First-principles data

With MACE-MPA-0 (machine-learned potential), we obtain for Ge2Si2C (Cm) (remark: without LO-TO splitting) a highest zone-center phonon of 586 cm-1. Calculations on TiNH (F-43m) (on the lattice of ZrNH) with PBEsol (remark: without LO-TO splitting) yield a highest zone-center phonon of 830 cm-1.